First-principles data

| formula | symmetry | functional | position of the lowest plasmon resonance [eV] | localized surface plasmon resonance quality factor −ε_1/ε_2 at 633 nm | percentage of solar radiation absorbed by an opaque slab [%] | visible transmittance T_vis at a film thickness of 10 nm [%] | interband ε_2 averaged over 800–2500 nm |
|---|---|---|---|---|---|---|---|
| cubic NpIn3 | Pm-3m | DFT (r2SCAN) | 12.40 | 0.42 | 34 | 19 | 43 |